Task: estimate the r2SCAN+rVV10 result for Au3Sb2Te2 (P-1, no. 2).
Answer: ε_2^inter(0.5 eV) 38, ε_2^inter(0.75 eV) 39, ε_2^inter(1 eV) 36, ε_2^inter(1.25 eV) 27, ε_2^inter(1.5 eV) 24 and ε_2^inter(2 eV) 17

Task: estimate the DFT-r2SCAN result for Ti2RuZn (P4/mmm, no. 123).
Answer: bulk elastic modulus 168 GPa

Task: estimate the r2SCAN+rVV10 result for Fm-3m CoSi2(110) on P42/nmc ZrO2(100), fit 2 (remark: this method failed a lab check: work of separation).
Answer: work of separation (WoS) 1.55 J m⁻²

Task: estimate the DFT-r2SCAN result for MnRhAu2 (I-4m2).
Answer: volume per atom 16 A^3/atom

Q: What does DFT-HSE06 give for La2Cl3I3 (P-6, no. 174)?
A: The calculated band gap E_g is 3.9 eV.

Q: What does DFT-r2SCAN give for a random mixed crystal of Ni0.5Co0.5Si (P213, no. 198)?
A: The mean separation between nearest-neighbor cobalt atoms is 2.74 angstrom, the mean nearest-neighbour Co–Ni distance is 2.72 angstrom, the mean nearest-neighbour Co–Si distance is 2.35 angstrom, the mean separation between nearest-neighbor nickel atoms is 2.70 angstrom and the mean nearest-neighbour Ni–Si distance is 2.38 angstrom.

Q: What does r2SCAN+rVV10 with HSE06 band edges give for cubic ScF3(100)/cubic BaSnO3(100)?
A: The valence band offset ΔE_v (positive if lower in BaSnO3) is -5.85 eV and the conduction band offset ΔE_c (positive if lower in BaSnO3) is 0.36 eV.

Task: estimate the DFT-HSE06 result for the Y(i) defect in Y6MoO12 (R-3, no. 148) (remark: further charges may be stable).
Answer: triple donor level (3+/2+) above E_v 2.44 eV, triple donor level (3+/2+) below E_c 1.41 eV, double donor level (2+/+) above E_v 3.43 eV and double donor level (2+/+) below E_c 0.43 eV

Task: estimate the r2SCAN+SOC result for EuPdZnAl2 (Fmm2, no. 42).
Answer: mean density of states in a window of roughly ±0.4 eV centred on E_F 1.260 states/eV per atom, largest on-site spin moment 6.397 Bohr magnetons and largest orbital moment magnitude on any atom 0.455 Bohr magnetons

Q: What does DFT-r2SCAN give for MgGa2SiAs4 (I-42m, no. 121)?
A: The volume per atom is 23 A^3/atom.

Q: What does r2SCAN shifted to the HSE06 gap + spin-orbit coupling give for Cs8Bi2Te (Immm, no. 71)?
A: The calculated offset of the absorption onset above the band gap is 0.39 eV, the direct absorption edge (α = 10 μm⁻¹) is 1.64 eV, the α_dir(589 nm) is 24 per μm and the theoretical maximum power conversion efficiency of a 0.5 μm thick solar cell from direct absorption is 13.2 %.

Task: estimate the DFT-HSE06 result for CoFe(PO4)2 (P1).
Answer: calculated band gap E_g 1.7 eV

Task: estimate the HSEsol result for GaAlBAs3 (Imm2).
Answer: volume per atom 19 A^3/atom

Task: estimate the r2SCAN+rVV10 result for 43.9Nb2O5·37.4SiO2·18.7ZrO2 glass (remark: a learned potential made the glass; the cells have voids).
Answer: density 3.85 g cm⁻³

Q: What does r2SCAN+U give for Mn3SiO4F2 (Pnma, no. 62) (at T = 600 K)?
A: The κ_ph ∥ a is 1.6 W m⁻¹ K⁻¹, the b-axis lattice thermal conductivity is 1.9 W m⁻¹ K⁻¹ and the c-axis lattice thermal conductivity is 2.1 W m⁻¹ K⁻¹.

Task: estimate the Boltzmann equation in r2SCAN result for K4ThO4 (C2/m, no. 12).
Answer: ratio of coherence conductivity κ_c to total lattice thermal conductivity κ_L at 300 K (BTE with the r2SCAN functional) 5.79 %, ratio of largest to smallest principal lattice thermal conductivity at 300 K from the phonon Boltzmann equation at the r²SCAN level 2.75, lowest directional κ_L at 300 K (r2SCAN) 2.19 W m⁻¹ K⁻¹, mean ratio of phonon line width to phonon frequency at 300 K (DFT-BTE, r2SCAN) 3.52 % and average lattice thermal conductivity at 300 K from the Boltzmann transport equation with r2SCAN 3.74 W m⁻¹ K⁻¹

Task: estimate the r2SCAN+U result for Y2MgCoO6 (R-3, no. 148).
Answer: splitting between the top valence band and the next same-spin band 0.30 eV

Task: estimate the DFT-r2SCAN result for Cu4FeSi2S7 (C2, no. 5) (remark: not the ground state).
Answer: reciprocal of the direction-averaged inverse hole effective mass 0.633 m0 and largest on-site spin moment 3.299 Bohr magnetons

Task: estimate the r2SCAN+rVV10 with HSE06 band edges result for orthorhombic SrBi2Ta2O9(100) contacted by cubic Cu(100) (remark: this method failed a lab check: a barrier's change between two metals on one substrate).
Answer: n-SBH 0.73 eV and p-SBH 3.00 eV

Task: estimate the DFT-PBEsol result for BaSr3Ni4Si4 (I4mm) (at 4 GPa).
Answer: lowest optical phonon frequency at Γ (imaginary shown as negative) 87.51 cm⁻¹

Q: What does DFT-r2SCAN give for PbOsF6 (P-1)?
A: The electric field gradient V_zz at Pb is -13.9 ×10²¹ V/m².

Task: estimate the DFT-r2SCAN result for Mn3CAs (Cmcm).
Answer: average Bader charge of Mn 0.86 e, average Bader charge of C -1.57 e and average Bader charge of As -1.00 e

Q: What does r2SCAN+D4 give for Na8SF6 (R-3, no. 148) (remark: doubtful)?
A: The reciprocal of the direction-averaged inverse hole effective mass is 8.829 m0.

Q: What does optB88-vdW give for the Cs(K) defect in KNaCd2Sb2 (P-3m1, no. 164) (1 in every 4 substituted) (remark: doubtful: it includes the strain energy of another functional's geometry)?
A: The substitution energy is -0.1 eV.